Calculated properties

Ta4Ni3PtSi4 (P-43m) | PET-OMat-S (machine-learned potential) | volume of the unit cell (Z = 1): 189.5 Å³ | volume per atom: 15.79 Å³
monoclinic MgVBr4 (magnesium vanadium bromide) (P2/m) | r2SCAN+D3(BJ)-ATM | unit cell volume (Z = 1): 157.2 Å³ | volume per atom: 26.20 Å³
orthorhombic ReRu2IrSi6 (rhenium ruthenium iridium silicide) (Pbcn) | DFT (r2SCAN) | volume of the unit cell (40 atoms): 561.2 Å³
trigonal Ti6O2N (P-31m) | DFT (r2SCAN) | unit cell volume: 109.0 Å³ | number of atoms in the cell: 9
rhombohedral Y2PdZnO6 (yttrium palladium zinc oxide) (R-3) | DFT (r2SCAN) | cell volume V (hexagonal axes, Z = 3): 350.1 Å³
ZnPb3S3Se (R3m) | DFT (r2SCAN) (remark: doubtful: the cell's symmetry or starting geometry may have kept it from a lower structure) | unit-cell volume (hexagonal axes): 586.1 Å³ | number of atoms in the cell: 24
L12 MnPd3 (Pm-3m) | DFT (r2SCAN) | unit cell volume: 59.40 Å³ | number of atoms in the cell: 4
orthorhombic KHo2CuSe4 (potassium holmium copper selenide) (Cmcm) | DFT (r2SCAN) | unit-cell volume (Z = 4): 808.3 Å³